rhombohedral Gd2Ni3Si [R-3m, no. 166]; r2SCAN+rVV10; unit-cell volume (hexagonal axes, Z = 3): 277.2 Å³; volume per atom: 15.40 Å³
hexagonal LiBeSi [P6_3/mmc, no. 194]; DFT-PBEsol; volume of the unit cell: 73.98 Å³; number of formula units Z: 2
hexagonal HfW5N6 [P-6m2, no. 187]; PET-OMat-S (machine-learned potential); volume of the unit cell (Z = 1): 125.6 Å³
Cs2AgRhF6 [Fm-3m]; SevenNet-0 (machine-learned potential); unit cell volume (Z = 4): 731.6 Å³; volume per atom: 18.29 Å³
monoclinic Sb2O5 [P2_1/c, no. 14]; DFT-PBEsol; unit cell volume (14 atoms): 161.7 Å³
cubic CdYAuGa [F-43m, no. 216]; WC; unit cell volume: 318.3 Å³; number of formula units Z: 4; volume per atom: 19.90 Å³
monoclinic HgSnSe [P2_1/m, no. 11]; r2SCAN+rVV10; volume of the unit cell: 170.9 Å³; number of atoms in the cell: 6; volume per atom: 28.48 Å³
tetragonal In3Ga4Al5As12 [I-4, no. 82]; DFT (r2SCAN); cell volume (Z = 2): 1157 Å³